Calculated properties

Sc3C2F (space group Immm) by r²SCAN -> distance to the convex hull 0.0 meV atom⁻¹, cohesive energy per atom 6.25 eV per atom, density of states at the Fermi energy 0.02 per eV per atom, bare electronic specific heat coefficient γ 0.36 mJ/(mol K²), theoretical density 3.84 g/cc
rock-salt YSe by r²SCAN -> distance to the convex hull 0.0 meV atom⁻¹, cohesive energy per atom 5.33 eV per atom, density of states at the Fermi energy 0.50 per eV per atom, bare electronic specific heat coefficient γ 2.34 mJ/(mol K²), theoretical density 5.84 g/cc
LaNi4Ir (space group Cmmm) by r²SCAN -> distance to the convex hull 3 meV atom⁻¹, cohesive energy per atom 5.26 eV per atom, density of states at the Fermi energy 0.80 per eV per atom, bare electronic specific heat coefficient γ 11.28 mJ/(mol K²), theoretical density 10.65 g/cc, formation energy with SOC -0.320 eV per atom
YCoSb2 (space group P4/nmm) by r²SCAN -> distance to the convex hull 110 meV atom⁻¹, cohesive energy per atom 4.12 eV per atom, density of states at the Fermi energy 0.37 per eV per atom, bare electronic specific heat coefficient γ 3.52 mJ/(mol K²), theoretical density 7.29 g/cc, formation energy with SOC -0.636 eV per atom
CaRh3Si2 (space group Imma) by r²SCAN -> distance to the convex hull 0.0 meV atom⁻¹, cohesive energy per atom 5.62 eV per atom, density of states at the Fermi energy 0.34 per eV per atom, bare electronic specific heat coefficient γ 4.86 mJ/(mol K²), theoretical density 7.06 g/cc
MgNi14Ir (space group Amm2) by r²SCAN -> distance to the convex hull 71 meV atom⁻¹, cohesive energy per atom 4.61 eV per atom, density of states at the Fermi energy 1.11 per eV per atom, bare electronic specific heat coefficient γ 42.1 mJ/(mol K²), theoretical density 9.70 g/cc, formation energy with SOC 0.016 eV per atom
Fe4Zn (space group Fmmm) by r²SCAN -> distance to the convex hull 9 meV atom⁻¹, cohesive energy per atom 4.03 eV per atom, density of states at the Fermi energy 0.52 per eV per atom, bare electronic specific heat coefficient γ 6.15 mJ/(mol K²), theoretical density 7.94 g/cc
Co2MnTe6 (space group C2/m) by r2SCAN+rVV10 -> distance to the convex hull 44 meV atom⁻¹, cohesive energy per atom 3.38 eV per atom, density of states at the Fermi energy 0.34 per eV per atom, bare electronic specific heat coefficient γ 7.20 mJ/(mol K²), theoretical density 7.06 g/cc, formation energy with SOC -0.222 eV per atom